DFT results

Within LDA, In3PAs2 [Imm2, orthorhombic] is found to have a unit cell volume of 316.3 Å³ and a number of atoms in the cell of 12. Within r2SCAN, MnIrGa [I-4m2, tetragonal] is found to have a unit cell volume of 101.6 Å³ and a number of atoms in the cell of 6. Within HSEsol, CaLuCuS3 [R3m, rhombohedral] is found to have a cell volume V (hexagonal axes) of 364.9 Å³ and a number of formula units Z of 3. Within PBEsol, LaZn3Al [I4mm, tetragonal] is found to have a cell volume V of 191.8 Å³ and a number of formula units Z of 2. Ti2RuSeS2 [C2, monoclinic] was studied in PBEsol, where its volume of the conventional unit cell equals 179.7 Å³ and its number of atoms in the cell equals 12. Within PBEsol, Mn3Sn [P63/mmc, hexagonal] is found to have a volume of the conventional unit cell of 106.2 Å³ and a number of atoms in the cell of 8. Within r2SCAN, Ag2ZnSnS4 [P-42c] is found to have a unit-cell volume (16 atoms) of 366.9 Å³. Within LDA, WTaS3Te [P3m1, trigonal] is found to have a volume of the conventional unit cell of 113.1 Å³ and a number of atoms in the cell of 6. Within PBEsol, Zn2AlPN4 [I-4] is found to have a unit cell volume (Z = 2) of 165.4 Å³. Al2SnSi2 [Pmm2, orthorhombic] was studied in r2SCAN, where its unit cell volume (Z = 16) equals 1655 Å³ and its volume per atom equals 20.69 Å³. CuSn2 [Fm-3m] was studied in HISS, where its conventional cell volume (12 atoms) equals 266.0 Å³. Within WC, HfTaAl [P63/mmc, hexagonal] is found to have a unit cell volume of 107.9 Å³, a number of formula units Z of 2 and a volume per atom of 17.98 Å³. Ba5Sr4Mg [P4/mmm, tetragonal] was studied in r2SCAN, where its conventional cell volume equals 580.5 Å³ and its number of formula units Z equals 1. Ta4IrRhCo2 [Amm2] was studied in MACE-MPA-0 (machine-learned potential), where its unit cell volume equals 246.6 Å³ and its number of atoms in the cell equals 16. Ca5Ga2N4 [Cmce, orthorhombic] was studied in PBEsol, where its unit cell volume equals 750.2 Å³ and its number of atoms in the cell equals 44. LuSeCl [F-43m, cubic] was studied in rSCAN, where its unit cell volume equals 292.7 Å³ and its number of formula units Z equals 4.